When PbSiC2 (Pmm2) (at 2 GPa) is calculated with rev-vdW-DF2 (remark: doubtful), the mean magnitude of the group velocity on the Fermi surface is 7.290 10⁵ m/s. We ran PBEsol on the Hf-Nb-Ru-Ni compound HfNbRuNi (P4mm, No. 99) and found that its mean magnitude of the group velocity on the Fermi surface is 3.019 10⁵ m/s. We ran PBEsol on the Ba-La-Cd compound BaLa2Cd (P4mm, No. 99) (remark: doubtful) and found that its mean magnitude of the group velocity on the Fermi surface is 2.871 10⁵ m/s. We ran WC on the Cd-Zn-Ga compound CdZn2Ga (P4/mmm, No. 123) (remark: doubtful) and found that its mean magnitude of the group velocity on the Fermi surface is 12.70 10⁵ m/s. When LaPt3 (Pm-3m) (on the lattice of LaSn3) is calculated with rSCAN (remark: doubtful), the mean magnitude of the group velocity on the Fermi surface is 3.917 10⁵ m/s. We ran AM05 on zirconium monotelluride (P-6m2, No. 187) (+3% axial strain in the [1-100] direction) and found that its mean magnitude of the group velocity on the Fermi surface is 2.571 10⁵ m/s. When YSb (Pm-3m) (on the lattice of LaSb) is calculated with HSE06 (remark: doubtful), the mean magnitude of the group velocity on the Fermi surface is 4.488 10⁵ m/s. We ran r2SCAN on AuInSb2 (gold indium antimonide) (P4/mmm, No. 123) (remark: doubtful) and found that its mean magnitude of the group velocity on the Fermi surface is 8.460 10⁵ m/s. We ran vdW-DF3-opt1 on ordered Ba0.75Sr0.25 (P-6m2, No. 187) (remark: doubtful) and found that its mean magnitude of the group velocity on the Fermi surface is 2.048 10⁵ m/s. We ran AM05 on the Ag-Au-Ni-Sn compound AgAuNiSn (P3m1, No. 156) (at p = 10 GPa) (remark: doubtful) and found that its mean magnitude of the group velocity on the Fermi surface is 6.043 10⁵ m/s. When zirconium monosulfide (P4/nmm, No. 129) is calculated with r2SCAN (remark: doubtful), the mean magnitude of the group velocity on the Fermi surface is 4.749 10⁵ m/s. We ran PBEsol on Ca3Mg (Pm-3m) (remark: doubtful) and found that its mean magnitude of the group velocity on the Fermi surface is 3.108 10⁵ m/s. When B2 iron monosilicide ((110)-plane biaxial strain: -1%) is calculated with LDA, the mean magnitude of the group velocity on the Fermi surface is 1.784 10⁵ m/s, the energy difference ΔE with respect to the unstrained lattice is 3.022 meV atom⁻¹ and the half-trace of the in-plane stress tensor (compression negative) is -4.840 GPa. When the Au-Ca compound AuCa (Cmcm, No. 63) is calculated with LDA (remark: doubtful), the mean magnitude of the group velocity on the Fermi surface is 5.166 10⁵ m/s. When Nb3Pd (Cmmm) is calculated with HSE06, the mean magnitude of the group velocity on the Fermi surface is 5.148 10⁵ m/s. We ran r2SCAN on indium monobismuthide (P4/nmm, No. 129) ((100) biaxial strain, ε_∥ = +4.5%, ε_⊥ = 0) (remark: doubtful) and found that its mean magnitude of the group velocity on the Fermi surface is 4.874 10⁵ m/s. When LuCo (Cmcm) is calculated with MS-PBEl, the mean magnitude of the group velocity on the Fermi surface is 1.899 10⁵ m/s. We ran N12 on FePdPt2 (P4/mmm) (remark: doubtful) and found that its mean magnitude of the group velocity on the Fermi surface is 2.659 10⁵ m/s and its spin polarization around the Fermi energy is -51.59 %. We ran optB88-vdW on the Ta-Cu compound TaCu (Pm-3m, No. 221) (remark: doubtful) and found that its mean magnitude of the group velocity on the Fermi surface is 3.608 10⁵ m/s. We ran PBEsol on the Ag-Sn compound AgSn (Cmcm, No. 63) (remark: doubtful) and found that its mean magnitude of the group velocity on the Fermi surface is 9.793 10⁵ m/s. When L12 Pd3Au is calculated with LAK (remark: doubtful), the mean magnitude of the group velocity on the Fermi surface is 2.542 10⁵ m/s. When La2ZnSi (lanthanum zinc silicide) (P4/mmm, No. 123) is calculated with PBEsol, the mean magnitude of the group velocity on the Fermi surface is 3.307 10⁵ m/s. When L12 CrPt3 is calculated with AM05 (remark: doubtful), the mean magnitude of the group velocity on the Fermi surface is 2.990 10⁵ m/s. We ran HSEsol on niobium(II) sulfide (P63/mmc, No. 194) (wurtzite-type initial configuration) and found that its mean magnitude of the group velocity on the Fermi surface is 5.306 10⁵ m/s.